Calculated properties

Experiment gives BeO (P63mc) a thermal conductivity of 272 W/(m K) (300 K, 99.5% BeO). Within hybrid DFT (HSE06), zincblende beryllia (temperature: 300) is found to have a κ<sub>L</sub>,c (300 K, BTE, HSE06) of 468.12 W m⁻¹ K⁻¹.